Computed values

Q: What does r2SCAN + spin-orbit coupling give for electrons as charge carriers in rhombohedral Mg₃In₂S₆ [#146]?
A: The Seebeck coefficient at 900 K (doping 1e+18 per cm³) is -483 μV/K, the Seebeck coefficient at 900 K (doping 1e+19 per cm³) is -288 μV/K and the Seebeck coefficient at 900 K (doping 1e+20 per cm³) is -120 μV/K.

Q: What does r2SCAN meta-GGA give for tetragonal Rb₂ZnF₅ [#123]?
A: The formation energy is -2.55 eV/atom.

Task: estimate the PET-OMat-S (machine-learned potential) result for CaSn2Sb [P4/mmm].
Answer: shear modulus (Hill average) 10.83 GPa, Young's modulus (Hill average) 29.99 GPa, elastic constant C11 53.99 GPa, elastic constant C12 39.32 GPa, elastic constant C13 38.03 GPa and elastic constant C33 51.94 GPa

Task: estimate the r2SCAN meta-GGA result for orthorhombic Zr₂RhPt₅ [#55].
Answer: interband ε2 (3 eV) 32 and interband ε2 (5 eV) 9.9

Q: What does r2SCAN meta-GGA give for Ag3In2SbSe6 [P-3m1]?
A: The states at the Fermi level per eV per atom of its element (Ag 4d) is 0.044, the states at the Fermi level per eV per atom of its element (In 5s) is 0.080, the states at the Fermi level per eV per atom of its element (In 5p) is 0.012, the states at the Fermi level per eV per atom of its element (Sb 5s) is 0.17, the states at the Fermi level per eV per atom of its element (Sb 5p) is 0.039 and the states at the Fermi level per eV per atom of its element (Se 4p) is 0.15.

Task: estimate the r2SCAN meta-GGA result for the orthorhombic TiRhPt₆BeSi(010) surface [#65].
Answer: work function 5.46 eV

Task: estimate the r2SCAN+rVV10 result for La6PdTe2 [P-62m].
Answer: electrons per atom (filled shells, Te 5s) 1.6, band centre from the Fermi level (filled shells, Te 5s) -12.08 eV, electrons per atom (filled shells, Te 5p) 4.2 and band centre from the Fermi level (filled shells, Te 5p) -3.96 eV

Q: What does r2SCAN meta-GGA give for WC [Fm-3m]?
A: The magnetic moment is 0.00 μB/atom.

Q: What does r2SCAN meta-GGA give for tetragonal ScMg₄ [#139]?
A: The reflectance (450 nm) is 74 %, the reflectance (550 nm) is 73 %, the reflectance (633 nm) is 71 % and the reflectance (650 nm) is 72 %.

Task: estimate the r2SCAN meta-GGA result for W2Rh2Pt [C2/c].
Answer: field gradient Vzz (W) -5.31 ×10²¹ V/m², field gradient's asymmetry (W) 0.97, field gradient Vzz (Rh) 2.07 ×10²¹ V/m² and field gradient's asymmetry (Rh) 0.86

Q: What does GW (G0W0@HSE06) give for orthorhombic ordered InTe₀.₅Se₀.₅ [#69]?
A: The calculated band gap is 0.61 eV.

Q: What does r2SCAN meta-GGA give for TiCr2B2 [I4/mmm]?
A: The mean Bader charge (Ti) is 1.55 e, the mean Bader charge (Cr) is 0.41 e and the mean Bader charge (B) is -1.18 e.

Task: estimate the MS-PBEl result for trigonal Rh₂In₂Sn [#164].
Answer: volume 19.1 Å³/atom

Q: What does r2SCAN+rVV10 give for monoclinic ordered Ba₂.₅Sr₀.₅Bi₂ [#12]?
A: The mean Bader charge (Ba) is 1.22 e, the mean Bader charge (Sr) is 1.37 e and the mean Bader charge (Bi) is -1.87 e.

Q: What does r2SCAN shifted to the HSE06 gap give for KIrF6 [R-3]?
A: The calculated onset above band gap is 0.02 eV, the onset of direct absorption at 10 per μm is 2.04 eV and the efficiency of an ideal solar cell 0.5 μm thick by direct absorption is 6.8 %.

Task: estimate the r2SCAN meta-GGA result for the tetragonal Mg₂Ir₅GeB₂(110) surface [#127] (outermost layer half a plane of Ge, subsurface MgIr₂).
Answer: tensile surface stress averaged over directions 2.8 N/m